Sc2C (space group P-3m1), +1% biaxial strain in the (0001) plane, other dimensions held
functional: PBEsol
density of states within about 0.2 eV of the Fermi level: 0.950 states/eV per atom
mean Fermi velocity: 2.095 10⁵ m/s
energy relative to the unstrained cell: 2.763 meV/atom
mean in-plane stress, positive in tension: 2.405 GPa

trigonal intermetallic HfTi2In3 (space group P-3m1)
functional: r2SCAN+D3(BJ)
density of states within about 0.2 eV of the Fermi level: 0.775 states/eV per atom

tetragonal intermetallic YSc4 (space group I4/m), (110) surface, 20.7 Å thick film
functional: r2SCAN
density of states within about 0.2 eV of the Fermi level: 1.828 states/eV per atom

monoclinic intermetallic CoPdNi (space group C2/m), (100) surface, 10.6 Å thick film
functional: PBEsol
density of states within about 0.2 eV of the Fermi level: 1.057 states/eV per atom
spin polarisation near the Fermi level: -72.01 %
largest spin moment on one atom: 1.915 μB

orthorhombic Hf2ZrMoC4 (hafnium zirconium molybdenum carbide) (space group Pmmm), same cell size and shape as Ti2ZrMoC4
functional: HISS
density of states within about 0.2 eV of the Fermi level: 0.249 states/eV per atom

VGe2 (space group P6222), +1% biaxial strain in the (0001) plane
functional: PBEsol
remark: doubtful: the average over energy may be far from the value at the Fermi level itself, and can even change the other way
density of states within about 0.2 eV of the Fermi level: 0.616 states/eV per atom

cubic Pd (space group Fm-3m)
functional: optB88-vdW
density of states within about 0.2 eV of the Fermi level: 2.311 states/eV per atom
mean Fermi velocity: 2.785 10⁵ m/s
Drude plasma energy (mean over directions): 7.025 eV
resistivity times mean free path, ρλ (mean over directions): 4.397 10⁻¹⁶ Ω m²
measured: plasma energy 6.5 eV (crystalline, Drude range up to 0.16 eV, damping 0.16 eV, optical)

rhombohedral intermetallic BaAlCu2 (space group R3m)
functional: WC
density of states within about 0.2 eV of the Fermi level: 0.718 states/eV per atom
mean Fermi velocity: 4.500 10⁵ m/s

trigonal intermetallic Hf2Pd3In (space group P-3m1), (10-10) surface, 4.0 Å thick film
functional: HSE06
density of states within about 0.2 eV of the Fermi level: 0.416 states/eV per atom

rhombohedral intermetallic VMo4 (space group R-3m)
functional: mBEEF
density of states within about 0.2 eV of the Fermi level: 0.520 states/eV per atom

tetragonal LaCuAlSi2 (lanthanum copper aluminum silicide) (space group I4mm)
functional: LDA (VWN)
density of states within about 0.2 eV of the Fermi level: 0.256 states/eV per atom

monoclinic intermetallic LaIrCo2 (space group C2/m)
functional: WC
density of states within about 0.2 eV of the Fermi level: 1.110 states/eV per atom
mean Fermi velocity: 2.161 10⁵ m/s
spin polarisation near the Fermi level: -60.16 %
largest spin moment on one atom: 0.961 μB